Crystal, Space group, Functional, Result
BaCaPd4Sn2, P-6m2, r2SCAN meta-GGA, electron occupation of the 5p subshell per barium atom 6.0; normalized first moment of the occupied Ba 5p projected density of states about EF -13.81 eV; electron occupation of the 4d subshell per palladium atom 9.5; normalized first moment of the occupied Pd 4d projected density of states about EF -2.98 eV; electron occupation of the 5s subshell per tin atom 1.5; normalized first moment of the occupied Sn 5s projected density of states about EF -7.74 eV
Pd₂FeLa₆, "P2₁/c, #14", r2SCAN meta-GGA, electron occupation of the 4d subshell per palladium atom 9.2; normalized first moment of the occupied Pd 4d projected density of states about EF -3.46 eV
UCe₂N₄, "Pbam, #55", r2SCAN meta-GGA, electron occupation of the 5f subshell per uranium atom 2.6; normalized first moment of the occupied U 5f projected density of states about EF -2.36 eV; electron occupation of the 2p subshell per nitrogen atom 3.8; normalized first moment of the occupied N 2p projected density of states about EF -3.27 eV
TiNbCrMn, F-43m, r2SCAN meta-GGA, electron occupation of the 3d subshell per titanium atom 2.9; normalized first moment of the occupied Ti 3d projected density of states about EF -1.73 eV; electron occupation of the 4d subshell per niobium atom 4.4; normalized first moment of the occupied Nb 4d projected density of states about EF -2.32 eV; electron occupation of the 3d subshell per chromium atom 5.2; normalized first moment of the occupied Cr 3d projected density of states about EF -1.79 eV
Zr₂CuLaN₄, "Cmcm, #63", r2SCAN meta-GGA, electron occupation of the 4d subshell per zirconium atom 2.1; barycentre of the filled part of the Zr 4d band referenced to the valence band edge Ev -3.65 eV; electron occupation of the 2p subshell per nitrogen atom 4.2; barycentre of the filled part of the N 2p band referenced to the valence band edge Ev -3.33 eV
ZrGaRbBr₆, "P3̄1c, #163", r2SCAN+rVV10, electron occupation of the 4p subshell per rubidium atom 6.0; barycentre of the filled part of the Rb 4p band referenced to the valence band edge Ev -10.02 eV; electron occupation of the 4s subshell per gallium atom 1.9; barycentre of the filled part of the Ga 4s band referenced to the valence band edge Ev -2.72 eV; electron occupation of the 4p subshell per gallium atom 0.9; electron occupation of the 4d subshell per zirconium atom 2.5
C₆H₉ClN₂O₂, "C2/c, #15", r2SCAN+rVV10, electron occupation of the 2p subshell per nitrogen atom 3.4; barycentre of the filled part of the N 2p band referenced to the valence band edge Ev -5.12 eV; electron occupation of the 3p subshell per chlorine atom 5.6; barycentre of the filled part of the Cl 3p band referenced to the valence band edge Ev -0.86 eV
In₂Ni₄Sr₃, "C2/m, #12", r2SCAN meta-GGA, electron occupation of the 3d subshell per nickel atom 9.0; normalized first moment of the occupied Ni 3d projected density of states about EF -1.41 eV; electron occupation of the 5s subshell per indium atom 1.5; normalized first moment of the occupied In 5s projected density of states about EF -5.96 eV; electron occupation of the 5p subshell per indium atom 2.9; normalized first moment of the occupied In 5p projected density of states about EF -2.33 eV
NpBaK₂F₈, "I4̄m2, #119", r2SCAN+U, electron occupation of the 3p subshell per potassium atom 6.0; barycentre of the filled part of the K 3p band referenced to the valence band edge Ev -10.99 eV; electron occupation of the 5p subshell per barium atom 5.9; barycentre of the filled part of the Ba 5p band referenced to the valence band edge Ev -10.21 eV; electron occupation of the 6d subshell per neptunium atom 1.1; barycentre of the filled part of the Np 6d band referenced to the valence band edge Ev -4.02 eV
Cu3Ga2(SeO3)6, P21/c, r2SCAN+U, electron occupation of the 3d subshell per copper atom 9.2; barycentre of the filled part of the Cu 3d band referenced to the valence band edge Ev -3.42 eV; electron occupation of the 4s subshell per gallium atom 0.5; barycentre of the filled part of the Ga 4s band referenced to the valence band edge Ev -6.76 eV; electron occupation of the 4p subshell per gallium atom 0.8; barycentre of the filled part of the Ga 4p band referenced to the valence band edge Ev -4.74 eV
NH4W(N2H5)S4, Pnma, r2SCAN+rVV10, electron occupation of the 5d subshell per tungsten atom 4.6; barycentre of the filled part of the W 5d band referenced to the valence band edge Ev -3.15 eV; electron occupation of the 2p subshell per nitrogen atom 3.9; barycentre of the filled part of the N 2p band referenced to the valence band edge Ev -8.18 eV; electron occupation of the 1s subshell per hydrogen atom 0.5; barycentre of the filled part of the H 1s band referenced to the valence band edge Ev -8.55 eV
C₁₁H₁₅N₅O₂, "P1̄, #2", r2SCAN+rVV10, electron occupation of the 2p subshell per carbon atom 2.6; barycentre of the filled part of the C 2p band referenced to the valence band edge Ev -5.40 eV; electron occupation of the 1s subshell per hydrogen atom 0.7; barycentre of the filled part of the H 1s band referenced to the valence band edge Ev -5.75 eV; electron occupation of the 2p subshell per oxygen atom 4.7; barycentre of the filled part of the O 2p band referenced to the valence band edge Ev -4.25 eV